Calculated properties

## Al₉LaNi₂ in P6/mmm
r2SCAN results
mean Bader basin volume (La): 25.5 Å³
mean Bader basin volume (Ni): 32.0 Å³
mean Bader basin volume (Al): 13.0 Å³

## Co2ZnC in R3m
r2SCAN results
mean Bader basin volume (Co): 9.9 Å³
mean Bader basin volume (Zn): 13.2 Å³
mean Bader basin volume (C): 7.6 Å³